Computed values

When holes in CaHgO2 [R-3m] is calculated with r²SCAN with spin–orbit coupling, the Seebeck coefficient at 600 K (doping 1e+18 per cm³) is 688 μV/K, the Seebeck coefficient at 600 K (doping 1e+19 per cm³) is 491 μV/K, the Seebeck coefficient at 600 K (doping 1e+20 per cm³) is 301 μV/K and the Seebeck coefficient at 600 K (doping 1e+21 per cm³) is 147 μV/K.
We ran HSE06 on CsMn<sub>2</sub>O<sub>4</sub> [Pmmn] and found that its theoretical band gap is 2.28 eV.